{"formula": "hexagonal perovskite Ba5Ta4O15", "case": "neutral v_O center, O-rich chemical potentials, position 6i, (x, y, z) = (0.16, 0.84, 0.39)", "xc": "DFT-r2SCAN", "E_f [eV]": 6.37}
{"formula": "KPt2Se3", "sg": "P-3m1, #164", "case": "neutral v_Se center, in the selenium-rich limit", "xc": "DFT-r2SCAN", "E_f [eV]": 2.82}
{"formula": "zirconium disilicide", "sg": "Pnma, #62", "case": "neutral v_Si center, 4c site (0.17, 0.25, 0.82), under Si-rich conditions", "xc": "DFT-r2SCAN", "E_f [eV]": 1.48}
{"formula": "RbAmCO5", "sg": "P63/mmc, #194", "case": "neutral v_O center (3-fold site), relative to the pure elements, supercell of 48 atoms", "xc": "N12", "remark": "doubtful: it includes the strain energy of another functional's geometry", "E_f [eV]": 4.50}
{"formula": "Pb2HfO6", "sg": "P42/mnm, #136", "case": "neutral v_O center, in the oxygen-rich limit", "xc": "DFT-r2SCAN", "E_f [eV]": 2.41}
{"formula": "YAgSSe", "sg": "Cmm2, #35", "case": "neutral S_Se center, relative to the pure elements, supercell of 32 atoms", "xc": "DFT-HSE06", "remark": "doubtful: it includes the strain energy of another functional's geometry", "E_f [eV]": -0.14}
{"formula": "Ca2PbI6", "sg": "P-31m", "case": "neutral Pb-on-Ca antisite, 27-atom cell, from the pure elements", "xc": "TM", "remark": "doubtful: it includes the strain energy of another functional's geometry", "E_f [eV]": 3.11}
{"formula": "Li4Sr3Si2N6", "sg": "C2/m, #12", "case": "neutral v_Sr center (16-fold site), relative to the pure elements, supercell of 45 atoms", "xc": "r²SCAN+D3(BJ)-ATM", "E_f [eV]": 4.36}
{"formula": "LaPdCd", "sg": "P31m", "case": "neutral Pd interstitial, 27-atom cell, from the pure elements", "xc": "DFT-HSE06", "remark": "doubtful: it includes the strain energy of another functional's geometry", "E_f [eV]": 0.51}
{"formula": "Bi2Cu2O2SeS", "sg": "P4mm, #99", "case": "neutral v_S center, in the sulfur-rich limit", "xc": "DFT-r2SCAN", "E_f [eV]": 2.66}
{"formula": "WMoGe2Si2", "sg": "Amm2, #38", "case": "neutral Ge_Si center (next to 3 Ge, 3 Mo, 2 Si and 2 W), relative to the pure elements, supercell of 36 atoms", "xc": "AM05", "remark": "doubtful: it includes the strain energy of another functional's geometry", "E_f [eV]": 0.57}
{"formula": "La5Ru2Au", "sg": "Fmmm, #69", "case": "neutral v_Ru center, relative to the pure elements, supercell of 32 atoms", "xc": "DFT-r2SCAN", "E_f [eV]": 1.17}
{"formula": "CaCu3Ti4O12", "sg": "Im-3", "case": "neutral O vacancy, O-rich", "xc": "DFT-r2SCAN", "E_f [eV]": 3.69}
{"formula": "ZrCrSi2", "sg": "Pbam, #55", "case": "neutral v_Cr center, Cr-rich chemical potentials, position 8i, (x, y, z) = (0.08, 0.75, 0.25)", "xc": "DFT-r2SCAN", "E_f [eV]": 1.73}
{"formula": "A-site-ordered perovskite calcium copper ruthenate", "case": "neutral v_Ca center, in the calcium-rich limit", "xc": "DFT-r2SCAN", "E_f [eV]": 5.94}
{"formula": "Y2ScZr3N6", "sg": "C2/m, #12", "case": "neutral v_N center (site 2 of 2), relative to the pure elements, supercell of 36 atoms", "xc": "DFT-PBEsol", "E_f [eV]": 3.77}
{"formula": "Dy2Ru2GaSi3", "sg": "P21/m, #11", "case": "neutral v_Dy center, in the dysprosium-rich limit", "xc": "DFT-r2SCAN", "E_f [eV]": 4.55}
{"formula": "Sn4Ge11Si", "sg": "P3m1", "case": "neutral Ge vacancy (site 6 of 11), 48-atom cell, from the pure elements", "xc": "PET-MAD-S 1.6 (machine-learned potential)", "E_f [eV]": 2.80}
{"formula": "GaAl3P2As2", "sg": "R3m", "case": "neutral Ga vacancy, 32-atom cell, from the pure elements", "xc": "DFT (LDA)", "remark": "doubtful: it includes the strain energy of another functional's geometry", "E_f [eV]": 4.42}
{"formula": "InB3P2As2", "sg": "Amm2", "case": "neutral As vacancy, 72-atom cell, from the pure elements", "xc": "DFT-PBEsol", "E_f [eV]": -0.84}
{"formula": "Y3RhGa3", "sg": "C2/m, #12", "case": "neutral v_Ga center, in the gallium-rich limit", "xc": "DFT-r2SCAN", "E_f [eV]": 2.29}
{"formula": "CaLa3Te4", "sg": "Cmmm, #65", "case": "neutral v_Ca center, relative to the pure elements, supercell of 32 atoms", "xc": "DFT-PBEsol", "E_f [eV]": 1.75}
{"formula": "Zr4MoIn3", "sg": "P4/mmm", "case": "neutral Zr-on-Mo antisite, 32-atom cell, from the pure elements", "xc": "DFT-HSE06", "remark": "doubtful: it includes the strain energy of another functional's geometry", "E_f [eV]": 0.89}
{"formula": "TaSi3C4", "sg": "Amm2, #38", "case": "neutral Li_i center, relative to the pure elements, supercell of 32 atoms", "xc": "SevenNet-0 (machine-learned potential)", "E_f [eV]": 0.64}
{"formula": "LaTi2Zn9", "sg": "C2/m", "case": "neutral Ti vacancy, 36-atom cell, from the pure elements", "xc": "DFT-r2SCAN", "E_f [eV]": 2.39}
{"formula": "lithium hexafluorohafnate", "sg": "P-31m, #162", "case": "neutral H_i center, relative to the pure elements, supercell of 27 atoms", "xc": "DFT-r2SCAN", "remark": "doubtful: the cell's symmetry or starting geometry may have kept it from a lower structure", "E_f [eV]": 4.08}
{"formula": "ottemannite Sn2S3", "sg": "Pnma", "case": "neutral Sn vacancy, site 4c at 0.02 0.25 0.17, Sn-rich", "xc": "r²SCAN+rVV10", "E_f [eV]": 2.52}
{"formula": "Hf3TiNbN5", "sg": "R3m, #160", "case": "neutral v_Hf center (site 1 of 3), relative to the pure elements, supercell of 40 atoms", "xc": "MS-PBEl", "remark": "doubtful: it includes the strain energy of another functional's geometry", "E_f [eV]": 1.83}
{"formula": "InGa4AsSb4", "sg": "Cm, #8", "case": "neutral Cu_i center, relative to the pure elements, supercell of 30 atoms", "xc": "DFT-r2SCAN", "remark": "doubtful", "E_f [eV]": 1.55}
{"formula": "Hf3ZrO8", "sg": "P-1, #2", "case": "neutral v_Zr center, in the zirconium-rich limit", "xc": "DFT-r2SCAN", "E_f [eV]": 15.27}
{"formula": "Cu2ZnGeTe2S2", "sg": "C2", "case": "neutral S vacancy, S-rich", "xc": "DFT-r2SCAN", "E_f [eV]": 2.32}
{"formula": "Mg3IrZn8", "sg": "P3m1, #156", "case": "neutral v_Zn center (site 3 of 4), relative to the pure elements, supercell of 36 atoms", "xc": "DFT-HSE06", "remark": "doubtful: it includes the strain energy of another functional's geometry", "E_f [eV]": 0.09}